First-principles data

| Formula | Symmetry | Theory | Result |
|---|---|---|---|
| TiVN2 | No. 123 | SCAN | volume of the conventional unit cell 36.13 Å³; number of atoms in the cell 4; volume per atom 9.032 Å³ |
| Au4CaSb2 | No. 166 | MS-PBEl | volume of the conventional unit cell (hexagonal axes, 21 atoms) 477.3 Å³ |
| TaWReP3 | No. 8 | PET-OMAD-S (machine-learned potential) | volume of the conventional unit cell (12 atoms) 173.4 Å³ |
| SrCaMg6 | No. 123 | r2SCAN | volume of the conventional unit cell 216.6 Å³; number of formula units Z 1 |
| Zr2Co | I4/mcm | r2SCAN | volume of the conventional unit cell (Z = 4) 220.6 Å³; volume per atom 18.39 Å³ |
| CrAsO3 | No. 186 | r2SCAN+U | volume of the conventional unit cell (Z = 2) 130.6 Å³ |
| zinc blende AlN | - | PBE+D3(BJ)-ATM | volume of the conventional unit cell (Z = 4) 83.76 Å³ |
| Mg3Mn2N4 | No. 12 | r2SCAN | volume of the conventional unit cell (18 atoms) 191.0 Å³ |
| Ce3HfO8 | P4/mmm | PBE+U | volume of the conventional unit cell 156.9 Å³; number of formula units Z 1 |
| HGaO2 | No. 160 | HSE06 | volume of the conventional unit cell (hexagonal axes) 106.1 Å³; number of formula units Z 3; volume per atom 8.845 Å³ |
| Sc2AuGa3 | No. 156 | r2SCAN | volume of the conventional unit cell (6 atoms) 110.3 Å³ |
| ZrMoGe | No. 62 | PBEsol | volume of the conventional unit cell (12 atoms) 204.8 Å³; volume per atom 17.07 Å³ |
| C16H12Cd3N2O16 | No. 2 | r2SCAN+rVV10 | volume of the conventional unit cell 490.5 Å³; number of formula units Z 1 |
| ordered Sr0.5Ca0.5RuO3 | No. 121 | PBEsol | volume of the conventional unit cell (20 atoms) 231.0 Å³ |
| K2Ag3Ca3Br11 | No. 8 | r2SCAN+rVV10 | volume of the conventional unit cell (38 atoms) 1140 Å³ |
| YNiIrSi2 | No. 119 | r2SCAN | volume of the conventional unit cell 156.7 Å³; number of formula units Z 2 |
| Ag | No. 166 | LDA | volume of the conventional unit cell (hexagonal axes, 9 atoms) 144.1 Å³; volume per atom 16.01 Å³ |
| CaCuNiTe3 | No. 156 | r2SCAN | volume of the conventional unit cell (6 atoms) 154.8 Å³ |
| SiGe7 | P-43m | PET-OMat-S (machine-learned potential) | volume of the conventional unit cell 187.4 Å³; number of atoms in the cell 8; volume per atom 23.42 Å³ |
| CaLa2Cu | P4/mmm | r2SCAN | volume of the conventional unit cell 132.4 Å³; number of formula units Z 1 |
| SnSi5C6 | P3m1 | GFN1-xTB (tight binding) | volume of the conventional unit cell 139.1 Å³; number of atoms in the cell 12 |
| Ag4Pd2GaAl | No. 187 | PBEsol | volume of the conventional unit cell 133.9 Å³; number of formula units Z 1 |
| Lu3Mg2GaHf2O12 | I41/acd | r2SCAN | volume of the conventional unit cell (160 atoms) 1946 Å³ |
| CuGePS | No. 29 | HSE06 | volume of the conventional unit cell 303.7 Å³; number of atoms in the cell 16; volume per atom 18.98 Å³ |